DFT results

hexagonal Ti₃In₃Al₂ in P6̄2m, hexagonal by r²SCAN => D(EF) 0.63 per eV per atom
trigonal Zn₂ZrN₂ in P3̄m1, trigonal, cell parameters taken from Mg₂ZrN₂ by HSE06 => lowest optical-branch frequency at the BZ center (negative for an imaginary mode) -36.21 cm^-1
monoclinic magnesium gallium sulfide (MgGa₂S₄) in C2/c, monoclinic by r²SCAN => elastic constant C46 -9.8 GPa
triclinic C₂₁H₄₄LiN₃Si₂ in P1, triclinic by r2SCAN+rVV10 => elastic constant C44 3.9 GPa, elastic constant C55 5.7 GPa, elastic constant C66 5.6 GPa, elastic constant C14 -0.5 GPa, elastic constant C15 0.2 GPa, elastic constant C16 0.4 GPa
orthorhombic LaRh₂Pd₃ in Cmmm, orthorhombic by r²SCAN => ε′(633 nm) -8.3, Im(ε) at 633 nm 25
orthorhombic Ti₂AgN in Cmcm, orthorhombic by r²SCAN => reflectance at 450 nm 50 %, reflectance at 550 nm 53 %, reflectance at 633 nm 55 %, reflectance at 650 nm 56 %
rhombohedral CaBi₂ZrO₆ in R3, rhombohedral by r²SCAN => refractive index n⊥ for polarisation normal to c 2.273, nc 2.206
orthorhombic Cd₂Mg₂STe₂Se in Amm2, orthorhombic by Hartree-Fock+SOC => volume 31.9 Å^3/atom